Crystal; Symmetry; Case; Theory; Third-order anharmonic force in classically sampled thermal configurations as a percent of the harmonic force; 4ph percentage of the scattering rate of heat-carrying modes; off-diagonal contribution to lattice thermal conductivity in percent
In5P3S3; Pmm2, no. 25; T = 300 K; r²SCAN+rVV10; 19; 31; 2
GaLaSe2; Cm, no. 8; T = 600 K; r²SCAN+rVV10; 27; 10; 14